DFT results

r²SCAN predicts that CaLaTi2O6 (space group Fm-3m) has a volume of the unit cell of 472.8 Å³ and a number of atoms in the cell of 40.
LDA predicts that AgGeSeS2 (space group C2/m) has a volume of the unit cell (20 atoms) of 432.0 Å³ and a volume per atom of 21.60 Å³.